Simulation summary

Formula & Symmetry & Theory & Result \\
\hline
Cd5MgTe6 & C222 & MACE-MPA-0 (machine-learned potential) & unit cell volume (Z = 2) 875.4 Å³ \\
SnAlIn & P3 & DFT-r2SCAN & unit cell volume (72 atoms) 1925 Å³ \\
indium & Pm-3m & PET-MAD-S 1.6 (machine-learned potential) & cell volume 27.65 Å³; number of atoms in the cell 1 \\
Rh3Sc3GeAs2 & P-62m & DFT-r2SCAN & volume of the conventional unit cell (9 atoms) 146.8 Å³ \\
Zr3CoO4F6 & Fm-3m & PBE+U & volume of the unit cell (112 atoms) 1268 Å³ \\
LuY3Ca2O8 & Cm & MACE-MPA-0 (machine-learned potential) & unit-cell volume 398.0 Å³; number of formula units Z 2 \\
Zr2SrBaO6 & I-42m & DFT-PBEsol & volume of the unit cell (20 atoms) 284.4 Å³; volume per atom 14.22 Å³ \\
Mo3YLiO8 & P3m1 & r2SCAN+U & unit-cell volume (Z = 1) 150.0 Å³ \\
WLuB4 & P6/mmm & DFT-HSE06 & conventional cell volume (6 atoms) 57.66 Å³ \\
K2PtI6 & P4/mnc & DFT-PBE & cell volume V 724.5 Å³; number of formula units Z 2 \\
B2 cesium bromide & - & DFT-PBE & unit cell volume 84.44 Å³; number of atoms in the cell 2 \\
Sr3Sb2P & P-62m & DFT-HSE06 & volume of the unit cell 411.2 Å³; number of atoms in the cell 12 \\